Ba3SrHf2Re2O12 (space group Pn-3m) was studied in HSE06, where its calculated band-gap energy equals 1.6 eV.
Hf₂Ti₃GeO₁₂ (space group Pc) was studied in HSE06, where its calculated band-gap energy equals 4.8 eV.
Within WC, CaInP (space group P3m1) is found to have a calculated band-gap energy of 0.5 eV.
Within HSE06, CsEuO₂ (space group P6₃/mmc) is found to have a calculated band-gap energy of 3.1 eV.
Within HSE06, Cs₃MgInSn₃ (space group Pm) is found to have a calculated band-gap energy of 1.2 eV.
Cd₂TeSe (space group P4̄m2) was studied in r2SCAN+rVV10, where its calculated band-gap energy equals 0.9 eV.
ZnAlPS (space group R3m) was studied in PBE0-1/3, where its calculated band-gap energy equals 4.2 eV.
K2CdPb (space group Cmcm) was studied in SG4, where its calculated band-gap energy equals 0.0 eV.
Cs₃Pr₂HoSe₆ (space group C2/m) was studied in HSE06 (remark: 4f levels left out), where its calculated band-gap energy equals 2.6 eV.
Be₃Zn₃S₄Te₂ (space group P3m1) was studied in HSE06, where its calculated band-gap energy equals 2.4 eV.
Within HSE06, VSbO₅ (space group P4₁2₁2) is found to have a calculated band-gap energy of 3.6 eV.
C₁₂H₁₇BO₄S (space group P1̄) was studied in HSE06, where its calculated band-gap energy equals 4.4 eV.
Sn₃Sb₄ (space group R3̄m) was studied in HSE06, where its calculated band-gap energy equals 0.0 eV.
LaMgCo (space group Cmcm) was studied in r2SCAN, where its calculated band-gap energy equals 0.0 eV.
Within r2SCAN, Ce₂NpZrN₆ (space group P2₁/c) is found to have a calculated band-gap energy of 1.0 eV.
Ta₂Co₉Ni (space group P4/mmm) was studied in PBEsol, where its calculated band-gap energy equals 0.0 eV.
NaLiZnO2 (space group P3m1) (-3.6% uniaxial strain along [0001], other dimensions held) was studied in HSEsol, where its calculated band-gap energy equals 3.4 eV.
Within PBEsol+DMFT, HfZr₂VN₄ (space group Pmmm) is found to have a calculated band-gap energy of 0.0 eV.
Pb4S2SeTe (space group P4mm) was studied in r2SCAN, where its calculated band-gap energy equals 0.6 eV.
Within HSE06, Ca₂HfTiO₆ (space group I4/m) is found to have a calculated band-gap energy of 4.6 eV.
Cu₂CdSiSe₂Te₂ (space group Fmm2) was studied in SG4, where its calculated band-gap energy equals 0.2 eV.
Within HSE06, LiTiF5 (space group C2/c) is found to have a calculated band-gap energy of 6.4 eV.
ZnSnF₄ (space group C2) was studied in G0W0 with spin-orbit coupling, where its calculated band-gap energy equals 6.0 eV.
Within r2SCAN, ScAu₄ZnAl₂ (space group R3̄m) is found to have a calculated band-gap energy of 0.0 eV.